{"formula": "MnSiY", "sg": "No. 62", "xc": "r2SCAN", "unit cell volume [Å³]": 230.3, "number of formula units Z": 4, "volume per atom [Å³]": 19.19}
{"formula": "84R-silicon carbide", "sg": "No. 160", "xc": "HSE06", "unit cell volume (hexagonal axes, 168 atoms) [Å³]": 1727, "volume per atom [Å³]": 10.28}
{"formula": "samarium bismuthide (SmBi)", "sg": "No. 225", "xc": "r2SCAN+rVV10", "unit cell volume [Å³]": 260.6, "number of atoms in the cell": 8}
{"formula": "Pb2ZrTiO6", "sg": "Imm2", "xc": "MACE-MPA-0 (machine-learned potential)", "unit cell volume [Å³]": 281.9, "number of atoms in the cell": 20}
{"formula": "La2MgO4", "sg": "No. 64", "xc": "SevenNet-0+D3(BJ) (machine-learned potential)", "unit cell volume [Å³]": 384.9, "number of formula units Z": 4}
{"formula": "AgCaS3Y", "sg": "No. 12", "xc": "PBEsol", "unit cell volume (24 atoms) [Å³]": 509.1, "volume per atom [Å³]": 21.21}
{"formula": "fcc nickel", "xc": "r2SCAN", "unit cell volume [Å³]": 42.06, "number of atoms in the cell": 4}
{"formula": "Mn2CoPt2Ni", "sg": "P4mm", "xc": "r2SCAN", "remark": "not the ground state", "unit cell volume [Å³]": 81.64, "number of atoms in the cell": 6}
{"formula": "IrPtSn4", "sg": "No. 123", "xc": "MS-B86bl", "unit cell volume (Z = 1) [Å³]": 130.8, "volume per atom [Å³]": 21.80}
{"formula": "RaAl2Sn2", "sg": "I4/mmm", "xc": "r2SCAN", "unit cell volume (Z = 2) [Å³]": 296.7}
{"formula": "Ag3Al", "sg": "No. 139", "xc": "r2SCAN", "unit cell volume (8 atoms) [Å³]": 133.1}
{"formula": "GeO7Sc2Si", "sg": "No. 8", "xc": "MACE-MPA-0 (machine-learned potential)", "unit cell volume [Å³]": 271.7, "number of formula units Z": 2}
{"formula": "arsenic triselenide (As2Se3)", "sg": "No. 4", "xc": "r2SCAN+rVV10", "unit cell volume (10 atoms) [Å³]": 272.4, "volume per atom [Å³]": 27.24}
{"formula": "GeO4Sn", "sg": "No. 65", "xc": "LDA+U", "unit cell volume [Å³]": 129.3, "number of atoms in the cell": 12, "volume per atom [Å³]": 10.78}
{"formula": "CHfMoN", "sg": "No. 156", "xc": "LDA", "unit cell volume [Å³]": 42.97, "number of atoms in the cell": 4}
{"formula": "K3Cr2P3S12", "sg": "P21/c", "xc": "AM05", "remark": "it relaxed far from the starting structure", "unit cell volume (80 atoms) [Å³]": 2290}